Simulation summary

Calculations on Y<sub>2</sub>NS (P6<sub>3</sub>/mmc) with DFT (r2SCAN) yield an yttrium 4d density of states at the Fermi energy per eV per yttrium atom of 0.64, a nitrogen 2p density of states at the Fermi energy per eV per nitrogen atom of 0.059 and a sulfur 3p density of states at the Fermi energy per eV per sulfur atom of 0.062.

Calculations on the strontium nitride bromide(0001) surface (R-3m) (half a layer of Br termination above Sr) with DFT (r2SCAN) yield a surface energy σ of 0.53 J/m2.

Calculations on Zr2NbBi (P4/mmm) with DFT (r2SCAN) yield an imaginary dielectric function ε<sub>2</sub> (interband only) at 3 eV of 18 and an imaginary dielectric function ε<sub>2</sub> (interband only) at 5 eV of 11.

Calculations on the neutral Se vacancy (V<sub>Se</sub>) in a sheet of HfSeHBr (periodic cell with 36 atoms) with HISS (remark: doubtful) yield a conduction band minimum below the vacuum level of 3.90 eV.

Calculations on p-type conduction in dysprosium trihydride (P-3c1) with r2SCAN with spin–orbit coupling (remark: The undoped crystal's own electrons and holes change the coefficient by 10 μV/K or more up to 10¹⁹ per cm³ at 300 K, up to 10¹⁹ at 600 K and up to 10²⁰ at 900 K, and the second set's often at heavier doping and lower temperature too. Those values hang on the gap, and on giving electrons and holes the same relaxation time. r2SCAN can close a real gap. In the DFT code and without spin-orbit coupling, HSE06 gives these bands a gap of 0.22 eV) yield an absolute Seebeck coefficient S(T = 900 K) at doping level N = 1e+18 cm⁻³ of 15 μV K⁻¹, an absolute Seebeck coefficient S(T = 900 K) at doping level N = 1e+19 cm⁻³ of 35 μV K⁻¹ and an absolute Seebeck coefficient S(T = 900 K) at doping level N = 1e+20 cm⁻³ of 106 μV K⁻¹.

Calculations on Y<sub>5</sub>IrZn<sub>4</sub> (P4/mmm) with DFT (r2SCAN) yield an occupation n_4d per Y atom of 2.4, a mean energy of the filled yttrium 4d states measured from the Fermi level of -1.95 eV, an occupation n_5d per Ir atom of 8.1, a mean energy of the filled iridium 5d states measured from the Fermi level of -2.46 eV, an occupation n_3d per Zn atom of 9.9 and a mean energy of the filled zinc 3d states measured from the Fermi level of -7.23 eV.

Calculations on Na3BiS4 (I-43m) with PET-MAD-S 1.6+D3(BJ) (machine-learned potential) yield a lowest Γ-point phonon frequency excluding acoustic modes (imaginary reported as negative) of 59.98 cm^-1.

With DFT (r2SCAN), we obtain for SrGa<sub>3</sub>Sn (Imm2) a volume of 23.8 Å³/atom.

With DFT (r2SCAN), we obtain for ScGaGe (Cmcm) an imaginary dielectric function ε<sub>2</sub> (interband only) at 3 eV of 16 and an imaginary dielectric function ε<sub>2</sub> (interband only) at 5 eV of 9.3.

With hybrid DFT (HSE06), we obtain for the La-Hf pair (La<sub>Al</sub>–Hf<sub>Al</sub>) in α-alumina (remark: Hf_Al–La_Al(+3) may not be converged) a binding energy E<sub>b</sub> (p-type limit, E<sub>F</sub> = E<sub>v</sub>, energy cost of separating the pair) of -0.21 eV.

Calculations on orthorhombic dicalcium germanide with DFT (r2SCAN) yield a computed energy band gap of 0.60 eV.

With hybrid DFT (HSE06), we obtain for KTcP (P4/nmm) a computed energy band gap of 0.00 eV.

Calculations on KGeO<sub>6</sub>I (P312) (uniaxially strained by +1.2% along [1-100]) with OFR2 yield a strain energy of 0.750 meV per atom and a stress along the uniaxial loading direction (positive for tension) of 1.633 GPa.

With DFT (r2SCAN), we obtain for CdS (10-10) covered by α-FeSi<sub>2</sub> an energy per unit interface area of 1.79 J/m2.

Calculations on Ca15Eu(O2)16 (I4/mmm) with PBE0 yield a D<sub>calc</sub> of 3.56 g/cc and a decomposition energy (negative if stable) of 149 meV per atom.

With DFT (r2SCAN), we obtain for Sr<sub>5</sub>Mg<sub>2</sub>Zn (Pbam) an elastic modulus c<sub>44</sub> of 13.1 GPa, an elastic modulus c<sub>55</sub> of 15.0 GPa and an elastic modulus c<sub>66</sub> of 7.8 GPa.